Computed values

PET-MAD-S 1.6 (machine-learned potential) gives BaBrClH (Pm, monoclinic) a unit cell volume of 216.4 Å³ and a number of formula units Z of 2.

DFT-r2SCAN gives FePd2Cu2Be5 (P4/mmm) a unit-cell volume of 102.8 Å³ and a number of atoms in the cell of 10.

MACE-MPA-0 (machine-learned potential) predicts that Sr2GaSbP (P21/m) has a conventional cell volume of 304.6 Å³, a number of formula units Z of 2 and a volume per atom of 30.46 Å³.

rev-vdW-DF2 gives COsRe (P6_3mc, hexagonal) a cell volume V (Z = 2) of 69.06 Å³.

r2SCAN+rVV10 gives Ag2BaSnTe4 (I222, orthorhombic) a conventional cell volume of 536.2 Å³, a number of atoms in the cell of 16 and a volume per atom of 33.51 Å³.

MACE-MPA-0 (machine-learned potential) gives GdSc2ZnN (P4/mmm) a unit-cell volume of 93.43 Å³, a number of formula units Z of 1 and a volume per atom of 18.69 Å³.

r2SCAN+rVV10 predicts that BiLaRb2Te4 (P2/m, monoclinic) has a unit-cell volume of 315.4 Å³ and a number of formula units Z of 1.

mBEEF predicts that AlB2 (P6/mmm) has a conventional cell volume (Z = 1) of 25.39 Å³.

DFT (LDA) predicts that BiCa4I5 (I4/mmm, tetragonal) has a unit cell volume (Z = 2) of 771.1 Å³.

r2SCAN-L gives CuGaNb4 (I422, tetragonal) a volume of the unit cell (Z = 2) of 199.5 Å³ and a volume per atom of 16.63 Å³.

EAM (force field) predicts that Al2Mo (P4/mmm, tetragonal) has a cell volume (3 atoms) of 65.92 Å³ and a volume per atom of 21.97 Å³.

DFT-r2SCAN predicts that CsAlTe2 (I4/mcm) has a volume of the conventional unit cell (Z = 4) of 607.2 Å³.

DFT-PBE predicts that V6Ni16P7 (Fm-3m) has a unit cell volume of 1308 Å³ and a number of formula units Z of 4.

DFT-r2SCAN predicts that CaMnO8STe (P3m1, trigonal) has a unit-cell volume of 173.7 Å³ and a number of formula units Z of 1.

DFT-PBEsol predicts that Ga2NP (Pmn21) has a unit cell volume of 122.2 Å³, a number of atoms in the cell of 8 and a volume per atom of 15.27 Å³.

DFT-PBE predicts that hexagonal niobium diboride has a unit cell volume of 27.80 Å³, a number of atoms in the cell of 3 and a volume per atom of 9.266 Å³.

MACE-MPA-0 (machine-learned potential) gives GeSSnTe (R3m, rhombohedral) a unit cell volume (hexagonal axes) of 329.2 Å³ and a number of atoms in the cell of 12.

r2SCAN+rVV10 predicts that GeInSe (R-3m, rhombohedral) has a volume of the unit cell (hexagonal axes) of 490.9 Å³ and a number of atoms in the cell of 18.

DFT-PBE gives BaCaO6PY (F-43m, cubic) a unit-cell volume (40 atoms) of 502.5 Å³.

DFT-r2SCAN gives YScCu2O2Te2 (P4mm) a cell volume V of 141.9 Å³ and a number of atoms in the cell of 8.

DFT-r2SCAN gives Fe7Ni5 (Cmmm, orthorhombic) a unit-cell volume of 274.1 Å³, a number of formula units Z of 2 and a volume per atom of 11.42 Å³.

DFT-r2SCAN predicts that AlAs2Ga3SeSn (Cm, monoclinic) has a volume of the conventional unit cell (16 atoms) of 397.3 Å³.

DFT-PBEsol gives AlPt (P4/mmm, tetragonal) a cell volume V (2 atoms) of 28.68 Å³ and a volume per atom of 14.34 Å³.

SCAN predicts that BaSSeSn (Pmm2, orthorhombic) has a unit cell volume of 127.8 Å³, a number of atoms in the cell of 4 and a volume per atom of 31.95 Å³.